Simulation summary

* PbAs$_{2}$O$_{6}$ [P$\bar{3}$1m, no. 162]: r²SCAN+rVV10, averaged at 300 K average effective mass of holes 0.64 m_e
* Sn$_{3}$(SO$_{4}$)$_{2}$(SeO$_{4}$)$_{4}$ [P$\bar{1}$, no. 2]: r²SCAN+rVV10, averaged at 300 K average effective mass of holes 8.63 m_e
* perovskite CaSnO$_{3}$: r²SCAN, averaged at 300 K, over all directions average effective mass of holes 3.88 m_e
* NaYMo$_{2}$O$_{8}$ [I$\bar{4}$, no. 82]: r²SCAN+rVV10, averaged at 300 K average effective mass of holes 3.30 m_e